Simulation summary

With RPBE, we obtain for InCuSn2 in Pmma a volume of the unit cell (Z = 2) of 206.2 Å³. With r²SCAN, we obtain for WMoC2 in P-6m2 a unit-cell volume of 41.52 Å³, a number of formula units Z of 1 and a volume per atom of 10.38 Å³. With PBE+D3, we obtain for half-Heusler HoNiSb a conventional cell volume of 244.6 Å³ and a number of formula units Z of 4. With r²SCAN, we obtain for Pd5In2 in Ibam a unit cell volume (Z = 4) of 469.0 Å³. With GGA-PBEsol, we obtain for BaLuCuCoO5 in P4mm (remark: doubtful) a volume of the unit cell of 105.5 Å³, a number of atoms in the cell of 9 and a volume per atom of 11.73 Å³. Calculations on RbLuSe2 in R-3m with GGA-PBE yield a cell volume (hexagonal axes, 12 atoms) of 359.5 Å³. Calculations on SnSi5C4Ge2 in P3m1 with PET-MAD-S 1.6 (machine-learned potential) yield a unit-cell volume (12 atoms) of 172.4 Å³ and a volume per atom of 14.37 Å³. With r²SCAN, we obtain for Nb4VSi3 in I4/mcm a unit cell volume of 490.2 Å³ and a number of formula units Z of 4. Calculations on TeSe in Fm-3m with r2SCAN-L yield a cell volume V (Z = 4) of 219.9 Å³. With r²SCAN, we obtain for Li3GaSiO5 in Pna21 a unit cell volume (40 atoms) of 405.2 Å³. With r2SCAN+D3(BJ)-ATM, we obtain for Bi4O3Te3 in C2 a volume of the conventional unit cell of 558.6 Å³ and a number of formula units Z of 2. With DFT-LDA, we obtain for Y2Al5N7 in R-3m a unit-cell volume (hexagonal axes) of 408.7 Å³ and a number of atoms in the cell of 42. With optPBE-vdW, we obtain for GeBi2Te4 in R-3m a unit-cell volume (hexagonal axes) of 717.1 Å³ and a number of formula units Z of 3. With r²SCAN, we obtain for FePtP6 in Pn-3 a conventional cell volume of 492.5 Å³ and a number of atoms in the cell of 32. With r²SCAN, we obtain for TiFe5 in Cmmm a unit-cell volume (Z = 2) of 145.9 Å³ and a volume per atom of 12.16 Å³. With GGA-PBEsol, we obtain for antifluorite Mg2Sn in Fm-3m a unit cell volume (Z = 4) of 305.6 Å³.